According to PBEsol, In3Sc2Au2Zn (space group P-4m2) has a lowest Γ-point phonon frequency excluding acoustic modes (imaginary reported as negative) of 52.03 1/cm.